Calculated properties

HSE gives Bi3LiO12Ra4 in Im-3m a computed electronic band gap Eg with SOC included of 1.81 eV.
r²SCAN with HSE06 band edges gives interstitial H in α-B in R-3m (in the growth that favours it most) a defect formation energy at mid-gap of 2.65 eV.
r²SCAN predicts that CaNiO3 in I4/mcm has a length of lattice vector a of 5.104 Å, a unit-cell edge length c of 7.742 Å, a theoretical density of 4.834 g/cm3, an average nearest-neighbor distance of 1.975 Å and a separation of the closest pair of atoms of 1.860 Å.
r²SCAN predicts that Hf3RhZn2 in P4/mmm has an interband imaginary permittivity ε″ at 3 eV of 11 and an interband imaginary permittivity ε″ at 5 eV of 9.9.
r²SCAN+rVV10 predicts that C14H10N2OS in Pc has a number of 2p electrons per carbon atom in filled states of 2.7, a C 2p-band center vs. VBM (occupied states) of -5.10 eV, a number of 1s electrons per hydrogen atom in filled states of 0.7, a H 1s-band center vs. VBM (occupied states) of -6.20 eV, a number of 2p electrons per oxygen atom in filled states of 4.6 and an O 2p-band center vs. VBM (occupied states) of -5.12 eV.
HSE gives ScIr2Ga in Fm-3m (-1% biaxial strain in the (110) plane) a lowest zone-center optical phonon frequency (negative if imaginary) of 163.6 1/cm.
r²SCAN+rVV10 predicts that a P21 ditellurium pentoxide (10-1)/P42/mnm tin dioxide (101) junction, lattice match 3 has a work of separation of 2.01 J/m2, a minimum atom–atom distance between film and substrate of 2.01 Å and an interface dipole (ID) of 0.170 eV.
r²SCAN gives Al6Ge2Ni in P-62m a principal component of the electric field gradient at the germanium site of 1.99 ×10²¹ V/m², a germanium electric field gradient (EFG) asymmetry parameter of 0.00, an absolute value of the nuclear quadrupole coupling constant of germanium of 9.41 MHz and a highest Ge NQR frequency of 1.57 MHz.
HSE06 + SOC gives InxAl1−xP (x = 0.5)/Al0.5625Ga0.4375As0.5P0.5, (001) orientation, at the in-plane lattice constant of GaAs a conduction band offset (second layer relative to the first layer) of -0.025 eV, a valence band offset (first layer relative to the second layer) of -0.294 eV, a computed band gap of the first layer of 2.199 eV and a computed band gap of the second layer of 1.881 eV.
r²SCAN predicts that Hf2CN in R3m has a density of states N(E) averaged over approximately EF ± 0.4 eV of 0.305 states/eV per atom.
HSEsol gives Al2GaHfZn3 in C2/m an incompressibility of 90 GPa.
r²SCAN+U shifted to the HSE06 gap predicts that K2Mn(SO4)F3 in P21/c has a RI at 589 nm (vibration direction 28° from a) of 1.51, a refractive index at 589 nm for light polarized along b of 1.56 and a refractive index n for 589 nm light polarised at 31° to the c axis of 1.59.
r²SCAN predicts that LaPdZn in Pnma (-2% uniaxial strain along [001]) has an atomic volume of 21.5 Å³/atom.
r²SCAN+U gives MnAl2O4 spinel in Fd-3m a computed bandgap energy of 3.69 eV.
r²SCAN+U predicts that FeO6PtSb in P-31c has a number of 5p electrons per antimony atom in filled states of 1.0, a Sb 5p-band center vs. VBM (occupied states) of -5.68 eV, a number of 2p electrons per oxygen atom in filled states of 5.0 and an O 2p-band center vs. VBM (occupied states) of -3.65 eV.
r²SCAN+rVV10 predicts that CrSTe in P3m1 has an E_exf of 23.6 meV/Å^2, an energy of exfoliation of 82 meV/atom, a single-layer electronic density of states at the Fermi energy of 0.33 per eV per atom, a ΔV_vac across the monolayer of 1.07 eV and a M_tot (monolayer) of 2.62 μB per formula unit.
r²SCAN gives Tl2Ag2ZrS4 in C2/m a hole mass along the b-axis of 0.56 m_0, a hole effective mass at 8° from the normal to the bc plane of 0.81 m_0 and a hole effective mass mh* at 8° from [001] of 2.0 m_0.
r²SCAN+D4 predicts that ordered Hg0.25Mg0.75Te in Amm2 (+2% uniaxial strain along [001]) (remark: doubtful) has a relative permittivity εr (electronic contribution, averaged over directions) of 6.365 and a polarization-averaged long-wavelength refractive index of 2.523.
r²SCAN predicts that Ag2HgIrF8 in P2/m has an electron effective mass m* of 40.00 m_0.
HSE predicts that InAl3P4 in P-43m (temperature: 300, grain: 2) has a κL along the highest-κL direction (BTE, HSE06, 300 K) of 36.27 W/m·K, an isotropic average of κl at 300 K in the absence of isotopic disorder (HSE06 Boltzmann transport calculation) of 36.39 W/m·K, a 4-phonon scattering normalised by total scattering for heat-transporting modes at 300 K (phonon Boltzmann equation, HSE06 hybrid DFT) of 6.4 %, a phonon mean free path at 50% cumulative lattice thermal conductivity at 300 K (BTE, HSE06) of 206.4 nm, a lattice thermal conductivity κa at 300 K (Boltzmann transport, HSE06 hybrid functional) of 36.27 W/m·K and a BTE-calculated LTC along the b axis at 300 K using HSE06 of 36.27 W/m·K.
HSE predicts that BaSiN2 in I-42d (+2.4% biaxial strain in the (110) plane) has a lowest zone-center optical phonon frequency (negative if imaginary) of 53.05 1/cm.
r²SCAN gives cubic CoSe2 a number of 3d electrons per cobalt atom in filled states of 7.8, a cobalt 3d band centre (filled states only, Fermi level at zero) of -2.02 eV, a number of 4p electrons per selenium atom in filled states of 4.3 and a selenium 4p band centre (filled states only, Fermi level at zero) of -4.59 eV.
r²SCAN predicts that ordered Ga0.375Al0.625 in Fmmm has a Ga 4s PDOS at EF (states/eV/Ga atom) of 0.13, a Ga 4p PDOS at EF (states/eV/Ga atom) of 0.24 and an Al 3p PDOS at EF (states/eV/Al atom) of 0.24.
HSE gives BaCo2Fe6O24Sr7 in Amm2 a largest sphere-integrated Fe moment magnitude of 3.46 μB, a largest sphere-integrated Co moment magnitude of 2.94 μB and a largest sphere-integrated O moment magnitude of 0.28 μB.